| Crystal | Symmetry | System | Theory | Remark | Result |
|---|---|---|---|---|---|
| HfZrO4 | Pc | Mg on Hf's site next to Y on Hf's site, an ordered alloy | HSE06 | Mg_Hf–Y_Hf can rearrange into a lower defect | metastable (-/2-) double acceptor level above the valence band 1.89 eV; metastable (-/2-) double acceptor level below the conduction band 3.69 eV |
| Cs3NaIrO6 | R-3c | - | r2SCAN | - | energy above hull (E_hull) 33 meV atom⁻¹; E_coh per atom 3.76 eV atom⁻¹; mass density 5.47 g/cm³; heat of formation with spin-orbit effects included -1.289 eV atom⁻¹ |
| GaAl2N3 | No. 71 | ε_biax = -1.5% in the (010) plane | r2SCAN | - | distance from gallium to the furthest atom in its first coordination sphere 2.079 angstrom; relative change in the (010) interplanar spacing 1.363 % |
| HgGa4As4S | No. 160 | - | r2SCAN | - | principal EFG component V_zz at the S site 5.34 ×10²¹ V/m²; η_Q(S) 0.00; S NQCC (absolute value) 8.95 MHz; maximum sulfur nuclear quadrupole resonance (NQR) frequency 4.48 MHz |
| amorphous Si0.5Sm0.5O1.27N0.32 on Si3Ge | - | - | r2SCAN | a learned potential made the glass; this method failed its lab check | gate insulator density ρ_ins 5.088 g/cm³; electronic dielectric constant of the gate insulator 3.436 |
| Pt2B | No. 58 | - | r2SCAN | - | formation energy from the elements -0.28 eV atom⁻¹ |
| C6H6Br3N | P21/m | - | r2SCAN+rVV10 shifted to the HSE06 gap | - | n_b(589 nm) 1.65; principal refractive index at 589 nm (axis inclined 51° to c) 1.86; index of refraction at 589 nm along a principal axis tilted 34° from a 2.11 |
| SrPdTeO6 | No. 149 | - | r2SCAN | - | r2SCAN high-frequency relative permittivity 4.46 |